monoclinic CdSbO₂F (P2₁/m) (-2% uniaxial strain along [010]) was studied in HSE06+D3, where its largest O–ligand distance in the first coordination shell equals 2.105 Å and its average strain perpendicular to the loading direction equals 1.239 %.